Computed values

According to DFT (r2SCAN), Sn3Ir2Sc3 (space group P-62m, #189) has a N(E_F) including spin-orbit coupling of 0.32 per eV per atom.
At the r²SCAN+rVV10 level, PuSe2Cl4 (space group P-1, #2) shows a N(E_F) including spin-orbit coupling of 0.77 per eV per atom.
At the DFT (r2SCAN) level, WPd12Zn3 (space group P4/mmm) shows a N(E_F) including spin-orbit coupling of 0.66 per eV per atom.
According to r²SCAN+rVV10, Bi2NiCa (space group P4/nmm, #129) has a N(E_F) including spin-orbit coupling of 0.62 per eV per atom.
At the DFT (r2SCAN) level, SnInPd (space group Fmmm, #69) shows a N(E_F) including spin-orbit coupling of 0.38 per eV per atom.
According to r²SCAN+rVV10, WTa3SeS7 (space group R3m, #160) has a N(E_F) including spin-orbit coupling of 0.46 per eV per atom.
At the DFT (r2SCAN) level, CoNpGe2 (space group Cmcm, #63) shows a N(E_F) including spin-orbit coupling of 0.61 per eV per atom.
According to DFT (r2SCAN), Sc6P3TeS2 (space group C2/m, #12) has a N(E_F) including spin-orbit coupling of 0.38 per eV per atom.
At the DFT (r2SCAN) level, AuRhMg2 (space group P4/mmm, #123) shows a N(E_F) including spin-orbit coupling of 0.27 per eV per atom.
According to DFT (r2SCAN), SnIn2Pd8 (space group Immm, #71) has a N(E_F) including spin-orbit coupling of 0.32 per eV per atom.
According to DFT (r2SCAN), AlAuHf (space group P-62m, #189) has a N(E_F) including spin-orbit coupling of 0.31 per eV per atom.
At the DFT (r2SCAN) level, Ir2Rh (space group Immm, #71) shows a N(E_F) including spin-orbit coupling of 0.93 per eV per atom and a cohesive energy per atom with spin-orbit coupling (SOC) of 6.05 eV/atom.
At the DFT (r2SCAN) level, Ca3IrGa2 (space group Pnma) shows a N(E_F) including spin-orbit coupling of 0.63 per eV per atom.
According to DFT (r2SCAN), SnPt3La2 (space group P6_3/mmc, #194) has a N(E_F) including spin-orbit coupling of 0.77 per eV per atom.
At the r²SCAN+U level, Ni3SnP4O16 (space group Pm, #6) shows a N(E_F) including spin-orbit coupling of 0.08 per eV per atom.
At the DFT (r2SCAN) level, Fe4HfSc (space group F-43m, #216) shows a N(E_F) including spin-orbit coupling of 0.35 per eV per atom and a cohesive energy per atom with spin-orbit coupling (SOC) of 4.97 eV/atom.
At the DFT (r2SCAN) level, SrIrCu2 (space group R-3m) shows a N(E_F) including spin-orbit coupling of 0.53 per eV per atom.
At the DFT (r2SCAN) level, palladium monotelluride (space group R3m, #160) shows a N(E_F) including spin-orbit coupling of 0.43 per eV per atom.
According to DFT (r2SCAN), Au8GaSi2 (space group C2/m) has a N(E_F) including spin-orbit coupling of 0.24 per eV per atom.
According to r²SCAN+rVV10, CuLa2Te4 (space group P2_1, #4) has a N(E_F) including spin-orbit coupling of 0.07 per eV per atom.
According to r²SCAN+rVV10, Bi2In (space group I4/mmm, #139) has a N(E_F) including spin-orbit coupling of 0.45 per eV per atom.
At the DFT (r2SCAN) level, Sn2Ir2Sr (space group P4/nmm, #129) shows a N(E_F) including spin-orbit coupling of 0.47 per eV per atom.
At the DFT (r2SCAN) level, ZnPd2AuO6 (space group Cmmm) shows a N(E_F) including spin-orbit coupling of 0.13 per eV per atom.
According to DFT (r2SCAN), Zr10BSb6 (space group P-31m, #162) has a N(E_F) including spin-orbit coupling of 0.51 per eV per atom.